DFT (PBEsol) predicts that Cd5S2Te3 (R-3m) has a volume of the unit cell (hexagonal axes) of 720.5 Å³ and a number of formula units Z of 3. DFT (r2SCAN) predicts that ordered Ta₀.₅Nb₀.₅S₃ (Pm) has a unit cell volume of 153.0 Å³ and a number of atoms in the cell of 8. DFT (r2SCAN) gives MgLa₃Al₂ (P4/mmm) a volume of the unit cell of 173.9 Å³ and a number of atoms in the cell of 6. DFT (r2SCAN) predicts that SrCaZrPbO₆ (R3) has a cell volume (hexagonal axes, 30 atoms) of 421.3 Å³. PET-OMat-S (machine-learned potential) predicts that ordered Mg₀.₅Zn₀.₅Se₀.₂₅S₀.₇₅ (C2) has a conventional cell volume (16 atoms) of 359.9 Å³ and a volume per atom of 22.49 Å³. DFT (PBEsol) predicts that Nb₃CAs (Cmcm) has a unit-cell volume (20 atoms) of 290.2 Å³. DFT (r2SCAN) predicts that CuIrO₂ (P-1) has a unit cell volume of 891.2 Å³ and a number of formula units Z of 20. DFT (PBEsol) gives CaBi (P4/mmm) a volume of the unit cell (Z = 1) of 59.35 Å³. DFT (r2SCAN) predicts that MoNi₂Si₂ (P4/mbm) has a unit cell volume (10 atoms) of 118.3 Å³ and a volume per atom of 11.83 Å³. vdW-DF3-opt2 gives Hf₂AsN₂ (R-3m) a unit-cell volume (hexagonal axes, Z = 3) of 228.3 Å³. DFT-LDA predicts that Ti₄Fe₃Ir (P4/mmm) has a unit-cell volume (Z = 1) of 100.8 Å³. hybrid DFT (HSE06) gives CaMg₂Cu₃ (P4/mmm) a unit cell volume (Z = 1) of 109.7 Å³. DFT (r2SCAN) gives Ca₄BiTe₂Br (I4/mmm) a cell volume of 518.6 Å³ and a number of atoms in the cell of 16. DFT (r2SCAN) gives AgZnGa₂ (Pmna) a unit-cell volume of 136.8 Å³, a number of atoms in the cell of 8 and a volume per atom of 17.10 Å³. PET-MAD-S 1.6 (machine-learned potential) predicts that Y₄BiTe₃ (Fmmm) has a volume of the conventional unit cell of 952.5 Å³ and a number of formula units Z of 4. PET-OMAD-S (machine-learned potential) predicts that AuAg₃ (R-3m) has a unit cell volume (hexagonal axes) of 200.1 Å³ and a number of atoms in the cell of 12.